Task: estimate the r²SCAN, quasi-harmonic to first order, at constant pressure, with the electrons' part, if any result for Ni3Sb [Pmmn].
Answer: r2SCAN isobaric heat capacity at 300 K 99.6 J/(mol K)